Calculated properties

1. Cd<sub>6</sub>SSe<sub>5</sub> in P31m: SevenNet-0 (machine-learned potential) unit cell volume 351.7 Å³, number of atoms in the cell 12
2. CsLa<sub>3</sub>O<sub>5</sub> in R3m: DFT (r2SCAN) cell volume V (hexagonal axes) 550.5 Å³, number of atoms in the cell 27
3. Cs2Pd3S4 in Fmmm: r2SCAN+rVV10 volume of the conventional unit cell (36 atoms) 932.8 Å³, volume per atom 25.91 Å³
4. NaAgCuBr<sub>5</sub> in C2/c: r2SCAN+U+rVV10 volume of the conventional unit cell 894.4 Å³, number of atoms in the cell 32, volume per atom 27.95 Å³
5. MgZn<sub>5</sub>Te<sub>6</sub> in P-31m: OFR2 volume of the unit cell 282.0 Å³, number of atoms in the cell 12
6. Mo<sub>3</sub>Ir in Pmm2: DFT-PBEsol volume of the conventional unit cell 59.91 Å³, number of atoms in the cell 4
7. Lu<sub>2</sub>CoGa<sub>8</sub> in P4/mmm: DFT-PBE unit cell volume 193.9 Å³, number of formula units Z 1, volume per atom 17.63 Å³
8. BaSnO<sub>2</sub>S in P4/mmm: DFT-PBEsol unit-cell volume (5 atoms) 89.11 Å³
9. ScZrNi<sub>6</sub> in P-6m2: DFT (r2SCAN) unit cell volume (Z = 1) 101.3 Å³, volume per atom 12.66 Å³
10. Mg<sub>3</sub>Zn<sub>3</sub>STe<sub>5</sub> in P3m1: DFT-PBEsol cell volume V 344.0 Å³, number of atoms in the cell 12
11. tungstic oxide in P-42<sub>1</sub>m: DFT (r2SCAN) volume of the conventional unit cell (16 atoms) 224.3 Å³
12. Ni<sub>5</sub>Cu<sub>3</sub>Sn<sub>4</sub> in P3m1: SevenNet-0 (machine-learned potential) (remark: doubtful: it relaxed to a cell whose proportions differ from the given one's by over 8%) unit cell volume (Z = 1) 182.8 Å³, volume per atom 15.23 Å³
13. Ba2AcSF5 in P4/nmm: SCAN unit cell volume 359.1 Å³, number of atoms in the cell 18
14. La<sub>2</sub>Ni<sub>2</sub>GaAs in P-6m2: DFT-PBEsol volume of the unit cell (Z = 1) 122.3 Å³, volume per atom 20.39 Å³
15. beta-germanium(IV) nitride in P6<sub>3</sub>/m: r2SCAN+D3(BJ) cell volume (14 atoms) 171.4 Å³, volume per atom 12.24 Å³
16. InGa5Al2P8 in Cm: PET-OMat-S+D3(BJ) (machine-learned potential) cell volume V 667.1 Å³, number of formula units Z 2